Computed values

GaInLa₂ (space group P4/mmm); r2SCAN meta-GGA; B0 53 GPa